DFT results

CsN3 (cesium azide) (R-3m, rhombohedral) was studied in r²SCAN, where its volume of the conventional unit cell (hexagonal axes) equals 254.8 Å³ and its number of formula units Z equals 3.
Within rVV10, MgTlAlTe4 (I-4, tetragonal) is found to have a volume of the conventional unit cell of 491.7 Å³ and a number of formula units Z of 2.
Within PBEsol, Sc3HfSn2C2 (P3m1, trigonal) is found to have a volume of the conventional unit cell (Z = 1) of 140.2 Å³.
Within r²SCAN+rVV10, ScGaN2 (R-3m, rhombohedral) is found to have a volume of the conventional unit cell (hexagonal axes) of 124.5 Å³ and a number of formula units Z of 3.
LuFeSi (I4/mmm, tetragonal) was studied in PET-OMat-S (machine-learned potential), where its volume of the conventional unit cell (Z = 4) equals 202.4 Å³.
Ga2GeSe2Br2 (R-3m) was studied in r²SCAN+rVV10, where its volume of the conventional unit cell (hexagonal axes) equals 553.8 Å³ and its number of formula units Z equals 3.
Within r²SCAN+U+rVV10, Bi2MnGaO6 (P1, triclinic) is found to have a volume of the conventional unit cell (Z = 1) of 121.9 Å³ and a volume per atom of 12.19 Å³.
Within PBEsol, V4FeCo3Pt2Ni6 (C2) is found to have a volume of the conventional unit cell of 371.5 Å³ and a number of atoms in the cell of 32.
Within MACE-MPA-0 (machine-learned potential), wolframite-type scandium tantalate is found to have a volume of the conventional unit cell of 143.7 Å³, a number of atoms in the cell of 12 and a volume per atom of 11.97 Å³.
Within PBEsol, Cd3SeTe2 (P-3m1, trigonal) is found to have a volume of the conventional unit cell of 305.2 Å³ and a number of formula units Z of 2.
Within HSE06, BaSr2TeS2 (Cc, monoclinic) is found to have a volume of the conventional unit cell of 785.7 Å³, a number of formula units Z of 4 and a volume per atom of 32.74 Å³.
Zn2HfSnO6 (R3, rhombohedral) was studied in WC, where its volume of the conventional unit cell (hexagonal axes) equals 342.9 Å³ and its number of formula units Z equals 3.